Calculated properties

| Formula | Symmetry | Method | Remark | Net magnetic moment [μB per formula unit] |
|---|---|---|---|---|
| La2Zn17 | R-3m | DFT (r2SCAN) | - | 0.00 |
| VP | Pnma | DFT (r2SCAN) | - | 0.00 |
| rhombohedral F6 Ga1 Tl1 | #148 | DFT (PBEsol) | - | 0.00 |
| bilayer perovskite Sr3Rh2O7 | - | DFT (r2SCAN) | the magnetic order is undecided | 2.00 |
| PtCdZn2 | I4/mmm | DFT (r2SCAN) | - | 0.00 |
| orthorhombic Ba1 Pt1 Te2 | #63 | hybrid DFT (HSE06) | - | 0.00 |
| tetragonal Ga2 Ni9 Ta1 | #123 | DFT (r2SCAN) | - | 0.82 |
| tetragonal Al4 La1 Li8 | #139 | DFT (PBE) | - | 0.00 |
| orthorhombic O4 Ta1 V1 | #26 | DFT (PBEsol) | another spin order may be lower | 2.00 |
| cubic Al1 Au4 U1 | #216 | rVV10 | another spin order may be lower | 2.94 |
| Bi2TeBr | R-3m | optB86b-vdW | - | 0.00 |
| tetragonal Al2 Ge1 O5 | #141 | hybrid DFT (HSE06) | - | 0.00 |
| tetragonal Ba3 Mn2 S6 | #139 | r²SCAN+rVV10 | - | 0.00 |
| orthorhombic F12 Fe1 K4 Ni3 | #65 | PBE+U | another spin order may be lower | 2.0 |
| tetragonal S3 Sc4 Si1 | #139 | revTPSS | - | 0.00 |
| HfTaMoS6 | R3 | rVV10 | another spin order may be lower | 2.16 |
| tetragonal F2 Mg5 S4 | #115 | DFT (PBE) | - | 0.00 |
| tetragonal Fe1 Mn2 Ni1 | #123 | DFT (r2SCAN) | - | 1.93 |
| orthorhombic Co2 Ni3 Pt1 | #38 | TM | another spin order may be lower | 5.97 |
| tetragonal Al6 Ir1 Sm1 | #123 | WC | not the ground state | 5.74 |
| tetragonal FeSn2 (iron distannide) | #140 | DFT (r2SCAN) | - | 0.00 |
| tetragonal Cr1 Fe3 Rh4 | #123 | DFT (r2SCAN) | - | 13.42 |
| Ac2CuAlO6 | P4/mmm | DFT (r2SCAN) | - | 0.00 |
| cubic Mg1 Na2 Si1 | #216 | HSE06+D3 | - | 0.00 |